{"formula": "NbTiS", "sg": "P4/nmm", "xc": "PBEsol+DMFT", "Sommerfeld coefficient [mJ/(mol K²)]": 4.743}
{"formula": "LaScPd2", "sg": "P4/mmm", "xc": "PBEsol+DMFT", "Sommerfeld coefficient [mJ/(mol K²)]": 8.800}
{"formula": "Co4CuGa5", "sg": "P4/mmm", "case": "(110) surface, 4.0 Å film", "xc": "PBEsol+DMFT", "Sommerfeld coefficient [mJ/(mol K²)]": 106.6}
{"formula": "RhTa", "sg": "Cmcm", "xc": "PBEsol+DMFT", "Sommerfeld coefficient [mJ/(mol K²)]": 3.330}
{"formula": "CuZn2CoMg2", "sg": "C2/m", "xc": "PBEsol+DMFT", "Sommerfeld coefficient [mJ/(mol K²)]": 7.716}
{"formula": "Al3NiIr2Y3", "sg": "P-62m", "case": "(10-10) facet, film 6.0 angstroms in thickness", "xc": "PBEsol+DMFT", "Sommerfeld coefficient [mJ/(mol K²)]": 16.812}
{"formula": "Ni2PtSi4", "sg": "R-3m", "case": "(11-20) facet, film 3.7 angstroms in thickness", "xc": "PBEsol+DMFT", "Sommerfeld coefficient [mJ/(mol K²)]": 13.342}
{"formula": "Ga2Al4Ti9", "sg": "Cm", "xc": "PBEsol+DMFT", "Sommerfeld coefficient [mJ/(mol K²)]": 49.55}
{"formula": "Co2Cu4Al5In3", "sg": "C2", "xc": "PBEsol+DMFT", "Sommerfeld coefficient [mJ/(mol K²)]": 11.49}
{"formula": "CoTi4Se8", "sg": "C2/m", "case": "in the Ti4CoS8 lattice", "xc": "PBEsol+DMFT", "Sommerfeld coefficient [mJ/(mol K²)]": 24.41}
{"formula": "ZrTi5N6", "sg": "P-3m1", "xc": "PBEsol+DMFT", "Sommerfeld coefficient [mJ/(mol K²)]": 13.40}
{"formula": "Al6Ni3PtCo2", "sg": "P2/m", "case": "(100) facet, film 6.1 angstroms in thickness", "xc": "PBEsol+DMFT", "Sommerfeld coefficient [mJ/(mol K²)]": 25.15}
{"formula": "BiVHf", "sg": "I4/mmm", "xc": "PBEsol+DMFT", "Sommerfeld coefficient [mJ/(mol K²)]": 17.436}
{"formula": "TaRu2Cu", "sg": "Fm-3m", "xc": "PBEsol+DMFT", "Sommerfeld coefficient [mJ/(mol K²)]": 14.108}
{"formula": "VNbZrN3", "sg": "P6322", "xc": "PBEsol+DMFT", "Sommerfeld coefficient [mJ/(mol K²)]": 19.140}
{"formula": "GaZnRu2Cr", "sg": "Pmmn", "case": "periodic 2/2 multilayer", "xc": "PBEsol+DMFT", "Sommerfeld coefficient [mJ/(mol K²)]": 21.335}
{"formula": "Zr2Ni2Sb", "sg": "P4/mbm", "xc": "PBEsol+DMFT", "Sommerfeld coefficient [mJ/(mol K²)]": 6.345}
{"formula": "CrVTaC2", "sg": "R3m", "case": "(11-20) facet, film 5.9 angstroms in thickness", "xc": "PBEsol+DMFT", "Sommerfeld coefficient [mJ/(mol K²)]": 17.330}
{"formula": "Sc3CoAl3Ga2", "sg": "P-62m", "xc": "PBEsol+DMFT", "Sommerfeld coefficient [mJ/(mol K²)]": 10.377}
{"formula": "Ta6Nb", "sg": "C2/m", "xc": "PBEsol+DMFT", "Sommerfeld coefficient [mJ/(mol K²)]": 22.806}
{"formula": "L10 TiGa", "sg": "P4/mmm", "xc": "PBEsol+DMFT", "Sommerfeld coefficient [mJ/(mol K²)]": 4.410}
{"formula": "CaNi4Si6", "sg": "I-42m", "case": "(001) surface, 12.6 Å film", "xc": "PBEsol+DMFT", "Sommerfeld coefficient [mJ/(mol K²)]": 11.07}
{"formula": "CoIrZrHf", "sg": "F-43m", "xc": "PBEsol+DMFT", "remark": "not the ground state", "Sommerfeld coefficient [mJ/(mol K²)]": 20.792}
{"formula": "Pt3Ni7", "sg": "Pmm2", "case": "(110) surface, 4.2 Å film", "xc": "PBEsol+DMFT", "Sommerfeld coefficient [mJ/(mol K²)]": 204.4}